First-principles data

tetragonal MgHgSi₂As₄ (space group I-4, No. 82)
functional: r2SCAN
magnesium phonon band centre: 244 1/cm
mercury phonon band centre: 62 1/cm
silicon phonon band centre: 333 1/cm
arsenic phonon band centre: 172 1/cm

triclinic CaVP₂O₇ (space group P-1, No. 2)
functional: r²SCAN+U
calcium phonon band centre: 197 1/cm
vanadium phonon band centre: 241 1/cm
phosphorus phonon band centre: 647 1/cm
oxygen phonon band centre: 524 1/cm

tetragonal AgMg₂InTe₄ (space group I-42m, No. 121)
functional: r²SCAN+rVV10
silver phonon band centre: 76 1/cm
magnesium phonon band centre: 228 1/cm
indium phonon band centre: 117 1/cm
tellurium phonon band centre: 101 1/cm

tetragonal manganese(II) tantalate (space group P4₂/mnm, No. 136)
functional: r²SCAN+U
manganese phonon band centre: 191 1/cm
tantalum phonon band centre: 168 1/cm
oxygen phonon band centre: 446 1/cm

MoSi2-type Ti₂Pd (space group I4/mmm, No. 139)
functional: r2SCAN
titanium phonon band centre: 227 1/cm
palladium phonon band centre: 105 1/cm

tetragonal La₂Zr₂O₅S₂ (space group I4/mmm, No. 139)
functional: r2SCAN
lanthanum phonon band centre: 130 1/cm
zirconium phonon band centre: 234 1/cm
oxygen phonon band centre: 388 1/cm
sulfur phonon band centre: 232 1/cm

Sr3NiIrO6 (space group R-3c)
functional: r²SCAN+U
strontium phonon band centre: 144 1/cm
nickel phonon band centre: 153 1/cm
iridium phonon band centre: 195 1/cm
oxygen phonon band centre: 383 1/cm

ZrSi64 (space group P-43m)
functional: r2SCAN
zirconium phonon band centre: 202 1/cm
silicon phonon band centre: 327 1/cm

triclinic AgRh₂F₁₂ (space group P-1, No. 2)
functional: r²SCAN+rVV10
phonon band center: 297 1/cm
θ_D (from mean phonon frequency): 569 K
maximum phonon gap: 80 1/cm
zero-point vibrational energy (ZPVE): 55.2 meV per atom
specific heat c_v at 298 K: 0.563 J g⁻¹ K⁻¹

tetragonal disodium tetrachloropalladate (space group P4/ncc, No. 130)
functional: r2SCAN
sodium phonon band centre: 147 1/cm
palladium phonon band centre: 149 1/cm
chlorine phonon band centre: 175 1/cm

orthorhombic Ba₃HfF₁₀ (space group Cmcm, No. 63)
functional: r2SCAN
barium phonon band centre: 103 1/cm
hafnium phonon band centre: 171 1/cm
fluorine phonon band centre: 271 1/cm

tetragonal Cu₂MgGeSe₄ (space group I-42m, No. 121)
functional: r2SCAN
copper phonon band centre: 118 1/cm
magnesium phonon band centre: 236 1/cm
germanium phonon band centre: 192 1/cm
selenium phonon band centre: 153 1/cm

orthorhombic CuS (space group Cmcm)
functional: r2SCAN
copper phonon band centre: 127 1/cm
sulfur phonon band centre: 275 1/cm

monoclinic B₁₃N₂ (space group C2/m, No. 12)
functional: r2SCAN
boron phonon band centre: 725 1/cm
nitrogen phonon band centre: 740 1/cm

monoclinic Sr₂CeIrO₆ (space group P2₁/c, No. 14)
functional: r2SCAN
strontium phonon band centre: 120 1/cm
cerium phonon band centre: 173 1/cm
iridium phonon band centre: 191 1/cm
oxygen phonon band centre: 369 1/cm

monoclinic Na₂Ge₃P₃ (space group C2/m, No. 12)
functional: r2SCAN
sodium phonon band centre: 127 1/cm
germanium phonon band centre: 179 1/cm
phosphorus phonon band centre: 274 1/cm

monoclinic Mg₂HgTe₃ (space group Cc, No. 9)
functional: r²SCAN+rVV10
magnesium phonon band centre: 228 1/cm
mercury phonon band centre: 58 1/cm
tellurium phonon band centre: 98 1/cm

monoclinic GaAl₂As₃ (space group Cc, No. 9)
functional: r2SCAN
gallium phonon band centre: 174 1/cm
aluminum phonon band centre: 304 1/cm
arsenic phonon band centre: 180 1/cm

triclinic Mg₂MnSbO₆ (space group P1, No. 1)
functional: r²SCAN+U
magnesium phonon band centre: 331 1/cm
manganese phonon band centre: 275 1/cm
antimony phonon band centre: 240 1/cm
oxygen phonon band centre: 459 1/cm

tetragonal Hf₂Ni₂InBi (space group I-42d, No. 122)
functional: r2SCAN
hafnium phonon band centre: 120 1/cm
nickel phonon band centre: 203 1/cm
indium phonon band centre: 145 1/cm
bismuth phonon band centre: 114 1/cm

ceria (CeO2) (space group Fm-3m)
functional: r2SCAN
cerium phonon band centre: 159 1/cm
oxygen phonon band centre: 366 1/cm

orthorhombic lead palladium oxide (space group Imma, No. 74)
functional: r2SCAN
lead phonon band centre: 91 1/cm
palladium phonon band centre: 188 1/cm
oxygen phonon band centre: 428 1/cm

Y5AgSe8 (space group F-43m)
functional: r²SCAN+rVV10
silver phonon band centre: 74 1/cm
yttrium phonon band centre: 143 1/cm
selenium phonon band centre: 136 1/cm

monoclinic Au₂InTe₃ (space group Cc, No. 9)
functional: r²SCAN+rVV10
gold phonon band centre: 64 1/cm
indium phonon band centre: 109 1/cm
tellurium phonon band centre: 116 1/cm